According to r2SCAN+rVV10, Ta2PdSe4S2 [C2/m, no. 12] has a number of electrons in occupied 4d states per Pd atom of 9.0, a Pd 4d-band center vs. E_F (occupied states) of -3.34 eV, a number of electrons in occupied 5d states per Ta atom of 3.7, a number of electrons in occupied 4p states per Se atom of 4.3, a Se 4p-band center vs. E_F (occupied states) of -3.41 eV and a number of electrons in occupied 3p states per S atom of 4.5. According to r2SCAN+U, spinel cobalt ferrite [Fd-3m, no. 227] (at T = 600 K) has a frequency at which the normalised accumulated lattice thermal conductivity reaches 50% of 61 cm^-1 and a frequency at which the normalised accumulated lattice thermal conductivity reaches 90% of 171 cm^-1. At the r²SCAN level, hafnium titanate [C2, no. 5] shows a magnetic moment per atom of 0.00 Bohr magnetons per atom. According to r²SCAN, BaCu2SiSeS3 [P1] (at 300 K) has an upper cut-off frequency enclosing 50% of the integrated spectral thermal conductivity κ(ω) for 100 nm grains of 40 cm^-1 and an upper cut-off frequency enclosing 90% of the integrated spectral thermal conductivity κ(ω) for 100 nm grains of 121 cm^-1.